| Crystal | Symmetry | Method | Remark | Result | observed |
|---|---|---|---|---|---|
| Bi3La6AsTe2 | C2/m | r2SCAN+rVV10 | - | formation energy relative to the convex hull 25 meV atom⁻¹; cohesive energy of the solid 5.01 eV/atom; density of states at the Fermi level 0.38 per eV per atom; unrenormalized Sommerfeld coefficient γ_0 10.8 mJ/(mol K²); mass density 7.23 g/cc; spin-orbit-corrected formation energy per atom -1.579 eV/atom | - |
| rubidium lithium thallium fluoride Rb3LiTl2F9 | P-3m1 | r2SCAN meta-GGA | - | formation energy relative to the convex hull 68 meV atom⁻¹; cohesive energy of the solid 3.60 eV/atom; density of states at the Fermi level 0.11 per eV per atom; unrenormalized Sommerfeld coefficient γ_0 3.8 mJ/(mol K²); mass density 5.56 g/cc; spin-orbit-corrected formation energy per atom -2.521 eV/atom | - |
| Hf-Ti-Ni compound HfTi2Ni2 | P4/mbm | r2SCAN meta-GGA | - | formation energy relative to the convex hull 88 meV atom⁻¹; cohesive energy of the solid 5.29 eV/atom; density of states at the Fermi level 0.94 per eV per atom; unrenormalized Sommerfeld coefficient γ_0 11.10 mJ/(mol K²); mass density 8.59 g/cc; spin-orbit-corrected formation energy per atom -0.284 eV/atom | - |
| MnP-type rhodium monosilicide (RhSi) | - | r2SCAN meta-GGA | - | formation energy relative to the convex hull 0.0 meV atom⁻¹; cohesive energy of the solid 5.90 eV/atom; density of states at the Fermi level 0.27 per eV per atom; unrenormalized Sommerfeld coefficient γ_0 1.28 mJ/(mol K²); mass density 7.96 g/cc | density 8.071 g/cm³ (MnP type, X-ray density) |
| D03 Mg3Pr | - | r2SCAN meta-GGA | - | formation energy relative to the convex hull 0.0 meV atom⁻¹; density of states at the Fermi level 0.45 per eV per atom; unrenormalized Sommerfeld coefficient γ_0 4.28 mJ/(mol K²); mass density 3.46 g/cc | density 3.485 g/cm³ (Fe3Al type, single crystal) |
| Hf-Ti-Rh compound Hf2TiRh3 | P-3m1 | r2SCAN meta-GGA | - | formation energy relative to the convex hull 92 meV atom⁻¹; cohesive energy of the solid 6.45 eV/atom; density of states at the Fermi level 1.09 per eV per atom; unrenormalized Sommerfeld coefficient γ_0 15.42 mJ/(mol K²); mass density 12.01 g/cc; spin-orbit-corrected formation energy per atom -0.830 eV/atom | - |
| Hf-Pd-In compound HfPd5In4 | P4/mmm | r2SCAN meta-GGA | - | formation energy relative to the convex hull 59 meV atom⁻¹; cohesive energy of the solid 4.25 eV/atom; density of states at the Fermi level 0.36 per eV per atom; unrenormalized Sommerfeld coefficient γ_0 8.5 mJ/(mol K²); mass density 10.97 g/cc; spin-orbit-corrected formation energy per atom -0.602 eV/atom | - |
| Ca2RhO4 | I41/acd | r2SCAN meta-GGA | - | formation energy relative to the convex hull 48 meV atom⁻¹; cohesive energy of the solid 5.24 eV/atom; density of states at the Fermi level 0.41 per eV per atom; unrenormalized Sommerfeld coefficient γ_0 6.79 mJ/(mol K²); mass density 4.74 g/cc | - |
| Tb-Cu-Pb compound TbCuPb | P63mc | r2SCAN meta-GGA | 4f levels left out | formation energy relative to the convex hull 27 meV atom⁻¹; density of states at the Fermi level 0.12 per eV per atom; unrenormalized Sommerfeld coefficient γ_0 0.87 mJ/(mol K²); mass density 10.61 g/cc; spin-orbit-corrected formation energy per atom -0.527 eV/atom | - |
| barium lanthanum sulfide Ba2LaS3 | C2/m | r2SCAN+rVV10 | - | formation energy relative to the convex hull 31 meV atom⁻¹; cohesive energy of the solid 5.41 eV/atom; density of states at the Fermi level 0.32 per eV per atom; unrenormalized Sommerfeld coefficient γ_0 4.56 mJ/(mol K²); mass density 4.77 g/cc | - |
| Ba-Y-Pt-Sn compound Ba2YPt4Sn3 | P-4m2 | r2SCAN meta-GGA | - | formation energy relative to the convex hull 76 meV atom⁻¹; cohesive energy of the solid 5.00 eV/atom; density of states at the Fermi level 0.47 per eV per atom; unrenormalized Sommerfeld coefficient γ_0 11.1 mJ/(mol K²); mass density 9.98 g/cc; spin-orbit-corrected formation energy per atom -0.904 eV/atom | - |
| calcium palladium phosphide CaPdP | P-6m2 | r2SCAN meta-GGA | - | formation energy relative to the convex hull 11 meV atom⁻¹; cohesive energy of the solid 4.31 eV/atom; density of states at the Fermi level 0.42 per eV per atom; unrenormalized Sommerfeld coefficient γ_0 3.00 mJ/(mol K²); mass density 4.95 g/cc | - |